{"formula": "monoclinic Zr₃Rh₂IrBi₃", "sg": "Cc", "xc": "r2SCAN+D4", "crystallographic density Dx [g/cm^3]": 10.95, "energy above the lowest-energy combination of other phases [meV/atom]": 0}
{"formula": "cubic BaTm₂O₄", "sg": "Fd-3m", "xc": "r2SCAN+rVV10", "crystallographic density Dx [g/cm^3]": 7.69}
{"formula": "cubic Nb₇Au", "sg": "Im-3m", "xc": "PET-OMAD-S (machine-learned potential)", "GH [GPa]": 50.99, "Young's modulus (Voigt–Reuss–Hill average) [GPa]": 138.6, "single-crystal elastic constant C11 [GPa]": 223.7, "single-crystal elastic constant C12 [GPa]": 134.1, "single-crystal elastic constant C44 [GPa]": 55.59, "maximum zone-centre phonon frequency ω_max of the modelled cell [1/cm]": 216.5}
{"formula": "Cs2SeI4", "sg": "I4/mmm", "xc": "r2SCAN+rVV10", "DOS at the Fermi level [per eV per atom]": 0.178}